Computed values

r2SCAN meta-GGA run on orthorhombic WHfO4 (space group Pmmm) finished: unit cell volume (Z = 2) = 142.8 Å³, volume per atom = 11.90 Å³
r2SCAN meta-GGA run on Ba4LaTa3O12 (space group Im-3m) finished: unit-cell volume (40 atoms) = 602.8 Å³
GGA-PBEsol run on monoclinic ScGaAl2N4 (space group Cm) finished: volume of the unit cell = 187.6 Å³, number of formula units Z = 2
PET-OMat-S (machine-learned potential) run on Sc5RhGa4 (space group P4/mmm) finished: volume of the conventional unit cell = 185.5 Å³, number of formula units Z = 1
PW91 run on ZrSe2 (space group P42/nmc) finished: volume of the conventional unit cell = 145.0 Å³, number of atoms in the cell = 6
GGA-PBEsol run on tetragonal strontium zirconium trioxide finished: volume of the unit cell = 273.9 Å³, number of formula units Z = 4
SevenNet-0+D3(BJ) (machine-learned potential) run on monoclinic TaNb2Te6H3 (space group Cm) finished: volume of the conventional unit cell = 474.4 Å³, number of atoms in the cell = 24
GGA-PBEsol run on fluorite-type PtGa2 (space group Fm-3m) finished: unit cell volume (Z = 4) = 208.8 Å³
r2SCAN+rVV10 run on rhombohedral CsY7Bi2Te6 (space group R-3m) finished: volume of the unit cell (hexagonal axes, 48 atoms) = 1527 Å³, volume per atom = 31.81 Å³
HSEsol run on monoclinic Cd8Si8Sb15O (space group C2) finished: cell volume (Z = 2) = 1796 Å³
r2SCAN+rVV10 run on monoclinic CuGeS3 (space group P2_1/m) finished: unit-cell volume = 205.2 Å³, number of atoms in the cell = 10
GGA-PBEsol run on tetragonal BaAuAl2Ge (space group I4mm) finished: unit cell volume (10 atoms) = 218.0 Å³
optB88-vdW run on rhombohedral AgSbSn2O6 (space group R3) (remark: doubtful: it relaxed to a cell whose proportions differ from the given one's by over 8%) finished: cell volume (hexagonal axes, 30 atoms) = 432.8 Å³
PET-MAD-S 1.6 (machine-learned potential) run on tetragonal Zr2Ag (space group I4/mmm) finished: cell volume V (6 atoms) = 128.4 Å³
PBE+D3(BJ) run on rhombohedral Pt3SeS5 (space group R3) finished: volume of the conventional unit cell (hexagonal axes, Z = 3) = 476.8 Å³
r2SCAN+rVV10 run on Na5Bi4S9 (space group I4/mmm) finished: conventional cell volume = 824.0 Å³, number of formula units Z = 2